Simulation summary

[PET-OMat-S (machine-learned potential)] PtAu7 [I4/mmm, no. 139]: volume = 18 A^3/atom
[GFN1-xTB (tight binding)] NbTi5CN5 [P3m1, no. 156]: volume = 9 A^3/atom
[r2SCAN+rVV10] Cu0.75Ag0.25AlTe2 [I-42d, no. 122], random mixed crystal: volume = 28 A^3/atom
[DFT-HSE06] TaSrNO2 [Ima2, no. 46], under biaxial strain of -4.5% in the (001) plane: volume = 13 A^3/atom